DFT results

Within r2SCAN + spin-orbit coupling, n-type carriers in monoclinic Zn2Li3SbO6 (space group C2/m, #12) is found to have a S (300 K, doping 1e+18 cm⁻³) of -384 uV/K, a S (300 K, doping 1e+19 cm⁻³) of -196 uV/K and a S (300 K, doping 1e+20 cm⁻³) of -60 uV/K. Within r2SCAN meta-GGA, tetragonal InZn4Zr5 (space group P4/mmm, #123) is found to have a ρλ along the worst axis of 96.7 ×10⁻¹⁶ Ω m². Within PET-OMAD-S (machine-learned potential), rhombohedral AlCdSbTe (space group R3m, #160) (remark: without LO-TO splitting) is found to have a maximum zone-center phonon frequency (no LO-TO splitting) of 301 cm-1. tetragonal Al2TiInSb4 (space group I-4, #82) was studied in r2SCAN meta-GGA (remark: doubtful: the run may have ended in a false, metastable or unconverged electronic or spin state), where its lowest optical phonon frequency at Γ (imaginary shown as negative) equals -131.5 cm-1. rhombohedral GaBi2AsTe6 (space group R-3, #148) was studied in perturbation theory (r2SCAN), where its ε_∞ (AMSET input) equals 15.8. BaPbSiS4 (space group P21/m) was studied in r2SCAN shifted to the HSE06 gap + spin-orbit coupling, where its real part of the refractive index for E ∥ b at 589 nm equals 2.59, its refractive index at 589 nm at 36° to the c axis equals 2.66 and its index of refraction at 589 nm along a principal axis tilted 17° from a equals 2.69. Within r2SCAN meta-GGA, MgIn4Sn4 (space group I4/mmm) is found to have an indium 5s density of states at the Fermi energy per eV per indium atom of 0.14, an indium 5p density of states at the Fermi energy per eV per indium atom of 0.26, a tin 5s density of states at the Fermi energy per eV per tin atom of 0.085 and a tin 5p density of states at the Fermi energy per eV per tin atom of 0.45. Within r2SCAN meta-GGA, tetragonal Tc2LaGe2 (space group I4/mmm, #139) is found to have a volume per atom of 19.4 Å³ per atom. Nb3Mo3AlSn (space group R3) was studied in r2SCAN meta-GGA, where its mean net atomic charge of Nb from Bader analysis equals 0.53 e, its mean net atomic charge of Mo from Bader analysis equals -0.44 e, its mean net atomic charge of Al from Bader analysis equals 0.46 e and its mean net atomic charge of Sn from Bader analysis equals -0.71 e. trigonal Zn6S3Se2Te (space group P3m1, #156) ((0001)-plane biaxial strain: -0.75%) was studied in HSE06 hybrid DFT, where its computed E_g equals 1.20 eV. Within r2SCAN+rVV10, C2/m NbSb2(001) on Pm-3m Ti3InN(110) is found to have a work of separation (WoS) of 3.53 J m⁻², a minimum distance across the interface d_min of 2.43 Å and a V_CPD of 0.264 eV. The (010) surface of SrNi(CN)4·5H2O (space group C2/m) (ending in 2 H over 2 H and 2 N, from the bulk band edges) was studied in HSE06 hybrid DFT, where its surface ionization potential (IP) equals 7.56 eV. The (111) surface of SrO2 (space group C2/c) (ending in O over Sr, O and O) was studied in r2SCAN meta-GGA, where its height of occupied surface states above the valence-band maximum (VBM) equals 0.28 eV and its direction-averaged surface stress (tensile positive) equals 1.2 N/m. rhombohedral HfBe2Ba2O6 (space group R-3m, #166) was studied in r2SCAN meta-GGA, where its volume per atom equals 13.3 Å³ per atom. Within r2SCAN meta-GGA, orthorhombic CdPdCa (space group Pnma, #62) is found to have a bulk modulus K of 64 GPa. Within r2SCAN meta-GGA, SrZnOTe (space group P63mc) (at 300 K) is found to have a median velocity of phonons carrying heat along the worst-conducting direction of 1.5 km/s and a median lifetime of heat-carrying phonons along the direction of lowest thermal conductivity of 17 ps.